Computed values

* scheelite-type PbWO4 (space group I41/a): GGA-PBE volume of the conventional unit cell 376.3 Å³, number of formula units Z 4
* alpha-PtO2 (space group P-3m1): r2SCAN+rVV10 conventional cell volume (3 atoms) 34.14 Å³